Simulation summary

## Ia-3 Ho<sub>2</sub>O<sub>3</sub> (110)/Fd-3m Si (110) interface
r2SCAN+rVV10 results
W<sub>sep</sub>: 2.07 J/m²
shortest interatomic distance across the interface: 1.71 Å
dipole potential step across the interface: -3.34 eV

## Nb<sub>3</sub>Te<sub>4</sub> [No. 176], dilute Ge dopant
r2SCAN+rVV10 results
remark: it replaces Te; with a chemical potential of -0.85 eV for the replaced atom
solution energy relative to the elemental solute: -0.04 eV

## YGa<sub>2</sub>Sb [No. 123], substitutional Ge impurity at the Sb site (Ge<sub>Sb</sub>), site fraction 1/8
HSE06 results
energy of substitution: 0.26 eV

## zinc-blende GaBi [F-43m]
r²SCAN results
density of states within about 0.4 eV of the Fermi energy: 0.087 states/eV per atom

## Sc<sub>2</sub>TeS<sub>2</sub> [No. 71], valence-band holes
r2SCAN+SOC results
remark: The undoped crystal's own electrons and holes change the coefficient by 10 μV/K or more up to 10¹⁸ per cm³ at 900 K, and the second set's often at heavier doping and lower temperature too. Those values hang on the gap, and on giving electrons and holes the same relaxation time. r2SCAN usually makes a gap too narrow. HSE06 gives these bands a gap of 1.43 eV
peak τ-scaled power factor σS²/τ at 300 K under the constraint abs(S) ≥ 100 μV K⁻¹: 3.2 ×10¹⁰ W/(m K² s)
peak τ-scaled power factor σS²/τ at 600 K under the constraint abs(S) ≥ 100 μV K⁻¹: 16 ×10¹⁰ W/(m K² s)

## trigonal Zn6SSeTe4 [P3m1]
HSE06 results
calculated minimum direct band gap: 1.494 eV

## Pd2ZnAl8 [C2/m]
r²SCAN results
average partial charge on zinc by Bader partitioning: -1.07 e
average partial charge on aluminum by Bader partitioning: 0.98 e

## I4/mcm CuAl<sub>2</sub> (101)/R-3m NaRhO<sub>2</sub> (10-14) interface
r2SCAN+rVV10 results
shortest interatomic distance across the interface: 1.77 Å
dipole potential step across the interface: 1.56 eV